Simulation summary

Calculations on Co21In2B6 in Fm-3m with r2SCAN meta-GGA yield a volumetric mass density of 8.69 g/cm³, a cohesive energy E_c of 4.90 eV atom⁻¹ and a DOS(E_F) of 0.83 per eV per atom.

With DFT (PBEsol), we obtain for GdMnTiSn2 in I-4m2 (remark: not the ground state; doubtful) a volumetric mass density of 7.789 g/cm³, an avg. NN distance r_NN of 2.795 Å, a cell parameter a of 4.121 Å, a unit-cell parameter c of 12.49 Å and an average Gd-site bond length (16 nearest neighbors) of 3.487 Å.

With r²SCAN+rVV10, we obtain for beta-ZnP2 in P21/c a volumetric mass density of 3.63 g/cm³, a signed distance to the hull of all other phases (positive above) of -108 meV per atom and a cohesive energy E_c of 3.24 eV atom⁻¹. As measured, it has a density of 3.55 g/cm³ (β, monoclinic).

Calculations on Zn3AlSb3 in P2/m with r²SCAN+rVV10 yield a volumetric mass density of 5.45 g/cm³, a signed distance to the hull of all other phases (positive above) of 86 meV per atom, a cohesive energy E_c of 2.47 eV atom⁻¹ and a DOS(E_F) of 0.10 per eV per atom.

With r2SCAN meta-GGA, we obtain for SrGa5 in I4/mmm a volumetric mass density of 5.75 g/cm³.

Calculations on amorphous Si0.68Mg0.32O0.7N0.65 with r²SCAN+rVV10 (remark: a learned potential made the glass) yield a gravimetric density of 2.902 g/cm³, a modulus of elasticity in tension of 161.604 GPa, an average cation CN of 4.283, a mean bond length of 1.841 Å and a ΔE_f of -2.034 eV atom⁻¹.

Calculations on SrNdCuS3 in Pnma with r2SCAN meta-GGA yield a volumetric mass density of 4.96 g/cm³ and a signed distance to the hull of all other phases (positive above) of -21 meV per atom.

Calculations on Ca4PtGa12 in Im-3m with r2SCAN meta-GGA yield a volumetric mass density of 6.08 g/cm³, a signed distance to the hull of all other phases (positive above) of 99 meV per atom, a cohesive energy E_c of 3.30 eV atom⁻¹ and a DOS(E_F) of 0.39 per eV per atom.

Calculations on In2SbTe in P4/mmm with DFT (PBEsol) yield a volumetric mass density of 7.042 g/cm³, an avg. NN distance r_NN of 3.029 Å, a cell parameter a of 4.318 Å, a unit-cell parameter c of 6.058 Å and an average In-site bond length (6 nearest neighbors) of 3.045 Å.

With r2SCAN meta-GGA, we obtain for Al15Si4 in I-43d a volumetric mass density of 2.89 g/cm³, a signed distance to the hull of all other phases (positive above) of 188 meV per atom, a cohesive energy E_c of 3.63 eV atom⁻¹ and a DOS(E_F) of 0.31 per eV per atom.

Calculations on amorphous Al54Hf41Ta5 oxide with r²SCAN+rVV10 (remark: a learned potential made the glass) yield a specific mass of 6.48 g/cm³.

With r²SCAN+rVV10, we obtain for amorphous HfO2–Y2O3–La2O3 (65.8 mol% HfO2, 26.8 mol% Y2O3, 7.4 mol% La2O3) (remark: a learned potential made the glass) a gravimetric density of 7.431 g/cm³, a modulus of elasticity in tension of 126.407 GPa, an average cation CN of 6.441, a mean bond length of 2.238 Å and a ΔE_f of -3.799 eV atom⁻¹.